First-principles data

With r²SCAN, we obtain for a (10-11)-oriented C3Ga2Zr5 surface (R-3m, rhombohedral) (Zr termination above C, Ga, Zr and Zr and, on the other side, Ga termination above Zr, Zr, C, C and Zr) a mean surface energy of 2.05 J/m² and a mean tensile surface stress averaged over directions of 1.6 N/m. With r²SCAN, we obtain for the (110) surface of La3SbO7 (Cmcm) (ending in half a plane of O over O) a mean surface energy of 1.03 J/m², a filled surface states above valence top of 0.62 eV, an empty surface states below conduction bottom of 0.46 eV and a mean tensile surface stress averaged over directions of 1.4 N/m. Calculations on a (11-20)-oriented MgPdSm surface (P-62m, hexagonal) (half a plane of Mg termination above 2 Sm and, on the other side, half a plane of Mg termination above 2 Mg) with r²SCAN yield a mean surface energy of 1.09 J/m² and a mean tensile surface stress averaged over directions of 1.1 N/m. With r2SCAN+rVV10, we obtain for a (101)-oriented As4Ba2Sr surface (Fdd2, orthorhombic) (2 As termination above Sr and, on the other side, As termination above As and 2 Ba) a mean surface energy of 0.72 J/m² and a mean tensile surface stress averaged over directions of 0.6 N/m. Calculations on the (110) surface of BaCoF4 (Cc) (ending in F over Ba and F) with r2SCAN+U yield a mean surface energy of 0.62 J/m², an empty surface states below conduction bottom of 0.35 eV and a mean tensile surface stress averaged over directions of 0.4 N/m. Calculations on a (100)-oriented Al3AuFe2 surface (P4/mmm, tetragonal) (Fe2Au termination above 3 Al and, on the other side, 3 Al termination above Fe2Au) with r²SCAN yield a mean surface energy of 1.89 J/m² and a mean tensile surface stress averaged over directions of 1.8 N/m. Calculations on a (100)-oriented In4Ir4Sr3 surface (I-43m, cubic) (3 Sr termination above 2 Ir and, on the other side, 2 Ir termination above 2 In) with r²SCAN yield a mean surface energy of 1.24 J/m² and a mean tensile surface stress averaged over directions of 0.4 N/m. Calculations on a (100)-oriented AlCa2MnO5 surface (Ima2, orthorhombic) (half a plane of O termination above Mn and, on the other side, half a plane of O termination above Ca) with r²SCAN yield a mean surface energy of 1.91 J/m² and a mean tensile surface stress averaged over directions of 0.4 N/m.